Simulation summary

r2SCAN+rVV10 gives Mg2ZnBi2 (P3m1, No. 156) a unit-cell volume of 130.7 Å³ and a number of formula units Z of 1.

r2SCAN+D4 gives AgH3F4 (R-3) a unit cell volume (hexagonal axes, 48 atoms) of 466.1 Å³ and a volume per atom of 9.710 Å³.